First-principles data

r²SCAN+U gives triclinic KVHBP2O9 in P-1, #2 an elastic tensor component C24 of -5.6 GPa, an elastic tensor component C25 of 5.8 GPa, an elastic tensor component C26 of -3.8 GPa, an elastic tensor component C34 of -17.4 GPa, an elastic tensor component C35 of 7.0 GPa and an elastic tensor component C36 of -5.2 GPa.

r2SCAN predicts that TiRuPtAl in I-4m2 has an elastic tensor component C11 of 340 GPa, an elastic tensor component C12 of 178 GPa, an elastic tensor component C13 of 158 GPa, an elastic tensor component C33 of 346 GPa, an elastic tensor component C44 of 111 GPa and an elastic tensor component C66 of 173 GPa.

r2SCAN gives tetragonal PrCu4Al8 in I4/mmm, #139 an elastic tensor component C11 of 206 GPa, an elastic tensor component C12 of 67.0 GPa, an elastic tensor component C13 of 61.5 GPa, an elastic tensor component C33 of 202 GPa, an elastic tensor component C44 of 69.7 GPa and an elastic tensor component C66 of 79.0 GPa.

r2SCAN gives monoclinic lutetium molybdate in C2/c, #15 an elastic tensor component C44 of 33.5 GPa, an elastic tensor component C55 of 38.0 GPa, an elastic tensor component C66 of 44.3 GPa, an elastic tensor component C15 of 0.9 GPa, an elastic tensor component C25 of 2.4 GPa and an elastic tensor component C35 of -12.2 GPa.

r2SCAN gives orthorhombic BaPdGa3 in Cmcm, #63 an elastic tensor component C44 of 42.7 GPa, an elastic tensor component C55 of 45.6 GPa and an elastic tensor component C66 of 38.8 GPa.

r2SCAN predicts that orthorhombic sodium nitrite in Imm2, #44 has an elastic tensor component C11 of 37.3 GPa, an elastic tensor component C12 of 24.7 GPa, an elastic tensor component C13 of 11.7 GPa, an elastic tensor component C22 of 78.9 GPa, an elastic tensor component C23 of 15.0 GPa and an elastic tensor component C33 of 71.5 GPa.

r2SCAN predicts that hexagonal NaHg2O2I in P6222, #180 has an elastic tensor component C11 of 88.9 GPa, an elastic tensor component C12 of 49.4 GPa, an elastic tensor component C13 of 13.7 GPa, an elastic tensor component C33 of 46.6 GPa and an elastic tensor component C44 of 4.7 GPa.

r2SCAN predicts that Cu2MgRh4S8 in R-3m has an elastic tensor component C11 of 178 GPa, an elastic tensor component C12 of 74.1 GPa, an elastic tensor component C13 of 76.7 GPa, an elastic tensor component C33 of 234 GPa, an elastic tensor component C44 of 45.2 GPa and an elastic tensor component C14 of -4.2 GPa.

r2SCAN predicts that monoclinic PdRuO4 in P21/c, #14 has an elastic tensor component C11 of 303 GPa, an elastic tensor component C12 of 192 GPa, an elastic tensor component C13 of 153 GPa, an elastic tensor component C22 of 299 GPa, an elastic tensor component C23 of 186 GPa and an elastic tensor component C33 of 409 GPa.

r²SCAN+rVV10 gives triclinic C10H11ClN2O2S in P-1, #2 an elastic tensor component C44 of 9.6 GPa, an elastic tensor component C55 of 3.9 GPa, an elastic tensor component C66 of 5.3 GPa, an elastic tensor component C14 of 0.5 GPa, an elastic tensor component C15 of -0.1 GPa and an elastic tensor component C16 of 0.9 GPa.

r²SCAN+rVV10 predicts that C18H12CuN6S4 in P-1 has an elastic tensor component C45 of -3.0 GPa, an elastic tensor component C46 of -2.9 GPa and an elastic tensor component C56 of 0.8 GPa.

r2SCAN predicts that orthorhombic Sc6Pt5Ag in Immm, #71 has an elastic tensor component C44 of 49.3 GPa, an elastic tensor component C55 of 20.3 GPa and an elastic tensor component C66 of 50.7 GPa.

r2SCAN gives hexagonal Nd8CoGa3 in P63mc, #186 an elastic tensor component C11 of 71.5 GPa, an elastic tensor component C12 of 49.2 GPa, an elastic tensor component C13 of 36.9 GPa, an elastic tensor component C33 of 48.0 GPa and an elastic tensor component C44 of 32.2 GPa.

r2SCAN predicts that trigonal Y6MnSi2S14 in P3, #143 has an elastic tensor component C11 of 125 GPa, an elastic tensor component C12 of 42.1 GPa, an elastic tensor component C13 of 58.0 GPa, an elastic tensor component C33 of 86.2 GPa, an elastic tensor component C44 of 44.9 GPa and an elastic tensor component C14 of 1.9 GPa.

r²SCAN+rVV10 gives monoclinic Sc4SbTe4 in C2/m, #12 an elastic tensor component C44 of 31.1 GPa, an elastic tensor component C55 of 35.2 GPa, an elastic tensor component C66 of 44.2 GPa, an elastic tensor component C15 of -0.9 GPa, an elastic tensor component C25 of -7.1 GPa and an elastic tensor component C35 of 15.8 GPa.

r²SCAN+rVV10 and r²SCAN gives Ba2GeS5 in Cm an elastic tensor component C46 of 2.3 GPa.